When a hexagonal Ta2AlC(0001)/α-Ga(111) stack is calculated with r2SCAN+rVV10, the ideal work of separation is 3.61 J/m², the shortest interatomic distance across the interface is 2.64 angstrom and the ΔΦ (Ta2AlC relative to Ga) is 0.693 eV.

We ran r2SCAN+rVV10 on a tetragonal MgF2(100)/rock-salt MgO(100) stack and found that its ideal work of separation is 0.93 J/m², its shortest interatomic distance across the interface is 1.98 angstrom and its interface dipole potential is 0.44 eV.

We ran r2SCAN+rVV10 on an orthorhombic ScAlN2(110) [wurtzite (10-10)]/cubic PbSe(110) stack, coincidence cell 2 and found that its ideal work of separation is 0.999 J/m², its shortest interatomic distance across the interface is 2.37 angstrom and its interface dipole potential is -1.24 eV.

We ran r2SCAN+rVV10 on a ferroelectric orthorhombic ZrO2(110)/c-BN(110) stack and found that its ideal work of separation is 2.49 J/m², its shortest interatomic distance across the interface is 1.54 angstrom and its interface dipole potential is -3.20 eV.

We ran r2SCAN+rVV10 on Pd(001) on TiSi2(010) (C49 structure) (remark: this method failed its lab check) and found that its ideal work of separation is 4.50 J/m², its work of adhesion (capped at twice the metal surface energy) is 4.20 J/m² and its contact angle (CA) is 0 deg.

We ran r2SCAN+rVV10 on a trigonal La2O3(0001)/monoclinic In2Ge2O7(110) stack and found that its ideal work of separation is 1.52 J/m², its shortest interatomic distance across the interface is 2.08 angstrom and its interface dipole potential is -0.98 eV.

We ran r2SCAN+rVV10 on a cubic AgBr(110)/tetragonal SnO2(110) stack, coincidence cell 3 and found that its ideal work of separation is 0.851 J/m², its shortest interatomic distance across the interface is 2.15 angstrom and its interface dipole potential is -0.0273 eV.

When an orthorhombic CaZrO3(001)/cubic CdTe(110) stack is calculated with r2SCAN+rVV10, the ideal work of separation is 0.501 J/m², the shortest interatomic distance across the interface is 2.23 angstrom and the interface dipole potential is -0.751 eV.

When P-31m CdAs2O6(10-12) on P4/nmm ThOTe(001) is calculated with r2SCAN+rVV10, the ideal work of separation is 0.50 J/m², the shortest interatomic distance across the interface is 2.37 angstrom and the interface dipole potential is 0.19 eV.

We ran r2SCAN+rVV10 on a cubic SrF2(110)/tetragonal GeO2(110) stack and found that its ideal work of separation is 0.692 J/m², its shortest interatomic distance across the interface is 1.80 angstrom and its interface dipole potential is -1.70 eV.

When a cubic CoSi2(110)/orthorhombic LaRh(010) stack is calculated with r2SCAN+rVV10, the ideal work of separation is 2.31 J/m², the shortest interatomic distance across the interface is 2.38 angstrom and the ΔΦ (CoSi2 relative to LaRh) is 2.18 eV.

When Au(001) on a delafossite-type PtCoO2(01−12) substrate is calculated with r2SCAN+rVV10, the ideal work of separation is 1.68 J/m², the work of adhesion (capped at twice the metal surface energy) is 1.68 J/m², the contact angle (CA) is 78 deg and the interfacial distance is 1.95 angstrom.

We ran r2SCAN+rVV10 on a cubic ZrO2(111)/cubic BP(111)B stack, coincidence cell 2 and found that its ideal work of separation is 1.67 J/m², its shortest interatomic distance across the interface is 1.60 angstrom and its interface dipole potential is -1.98 eV.

When a cubic MgAg(100)/cubic Nb3Ge(100) stack is calculated with r2SCAN+rVV10, the ideal work of separation is 2.62 J/m², the shortest interatomic distance across the interface is 2.55 angstrom and the ΔΦ (MgAg relative to Nb3Ge) is 0.57 eV.

When Pm-3m SrMg(100) on C2/m TiO(20-1) is calculated with r2SCAN+rVV10, the ideal work of separation is 1.40 J/m², the shortest interatomic distance across the interface is 2.09 angstrom and the ΔΦ (SrMg relative to TiO) is 0.59 eV.

We ran r2SCAN+rVV10 on a C15 ZrW2(110)/cubic Pd16S7(110) stack and found that its ideal work of separation is 4.95 J/m² and its shortest interatomic distance across the interface is 2.38 angstrom.

When an α-Ga(100)/rock-salt NaI(100) stack is calculated with r2SCAN+rVV10 (remark: this method failed a lab check: work of separation), the ideal work of separation is 0.26 J/m².

When a tetragonal Hf3Si2(110)/fcc Cu(110) stack, coincidence cell 2 is calculated with r2SCAN+rVV10, the ideal work of separation is 4.10 J/m², the shortest interatomic distance across the interface is 2.33 angstrom and the ΔΦ (Hf3Si2 relative to Cu) is -0.126 eV.

When AgMg(110) on a Si-terminated 312 MAX-type Ti3SiC2(0001) substrate is calculated with r2SCAN+rVV10, the ideal work of separation is 2.21 J/m², the work of adhesion (capped at twice the metal surface energy) is 2.18 J/m², the contact angle (CA) is 0 deg and the interfacial distance is 2.09 angstrom.

We ran r2SCAN+rVV10 on P4/nmm SnO(001) on Pnma Sr2Ge(001) and found that its ideal work of separation is 0.50 J/m², its shortest interatomic distance across the interface is 3.34 angstrom and its interface dipole potential is 1.29 eV.

We ran r2SCAN+rVV10 on CuZn(110) on a Hf-terminated orthorhombic perovskite-type SrHfO3(101) substrate (remark: this method failed a lab check: a work of adhesion's change between two substrates) and found that its ideal work of separation is 1.13 J/m², its work of adhesion (capped at twice the metal surface energy) is 1.13 J/m² and its contact angle (CA) is 107 deg.

We ran r2SCAN+rVV10 on a hexagonal Pd2Si(10-10)/cubic ZrC(100) stack and found that its ideal work of separation is 3.07 J/m², its shortest interatomic distance across the interface is 1.90 angstrom and its ΔΦ (Pd2Si relative to ZrC) is 0.63 eV.

When a hexagonal YB2(10-10)/monoclinic TaTe2(20-1) stack is calculated with r2SCAN+rVV10, the ideal work of separation is 1.80 J/m², the shortest interatomic distance across the interface is 3.19 angstrom and the ΔΦ (YB2 relative to TaTe2) is -1.86 eV.

We ran r2SCAN+rVV10 on P63/mmc Ta2GaC(0001) on I4/mcm CuAl2(110) and found that its ideal work of separation is 3.84 J/m², its shortest interatomic distance across the interface is 2.65 angstrom and its ΔΦ (Ta2GaC relative to CuAl2) is 0.528 eV.

We ran r2SCAN+rVV10 on an orthorhombic CoB(001)/tetragonal Cu2HgSiTe4(001) stack (remark: this method failed a lab check: work of separation) and found that its ideal work of separation is 1.41 J/m².

We ran r2SCAN+rVV10 on an α-Ti3AlC2(0001)/hexagonal C(0001) stack, coincidence cell 2 and found that its ideal work of separation is 2.18 J/m², its shortest interatomic distance across the interface is 2.20 angstrom and its ΔΦ (Ti3AlC2 relative to C) is 0.217 eV.

We ran r2SCAN+rVV10 on a rhombohedral KErS2(10-14)/tetragonal Ga2AsP(100) [zincblende (110)] stack and found that its ideal work of separation is 0.686 J/m², its shortest interatomic distance across the interface is 2.41 angstrom and its interface dipole potential is -1.34 eV.

We ran r2SCAN+rVV10 on an A15 Cr3Si(100)/cubic TiN(100) stack and found that its ideal work of separation is 2.54 J/m², its shortest interatomic distance across the interface is 1.90 angstrom and its ΔΦ (Cr3Si relative to TiN) is 1.29 eV.

When an orthorhombic LaYO3(001)/rhombohedral B6As(10-11) stack is calculated with r2SCAN+rVV10, the ideal work of separation is 1.94 J/m², the shortest interatomic distance across the interface is 1.42 angstrom and the interface dipole potential is -2.80 eV.

We ran r2SCAN+rVV10 on a cubic BaF2(111)/cubic Cs2TeCl6(111) stack and found that its ideal work of separation is 0.286 J/m², its shortest interatomic distance across the interface is 2.80 angstrom and its interface dipole potential is 0.256 eV.

When Pb(111) on a scheelite-type HfGeO4(112) substrate is calculated with r2SCAN+rVV10 (remark: this method failed a lab check: a work of adhesion's change between two substrates), the ideal work of separation is 1.07 J/m², the work of adhesion (capped at twice the metal surface energy) is 0.93 J/m² and the contact angle (CA) is 0 deg.

We ran r2SCAN+rVV10 on a cubic LiZn(100)/tetragonal Mo5Si3(100) stack and found that its ideal work of separation is 2.88 J/m², its shortest interatomic distance across the interface is 2.46 angstrom and its ΔΦ (LiZn relative to Mo5Si3) is -0.98 eV.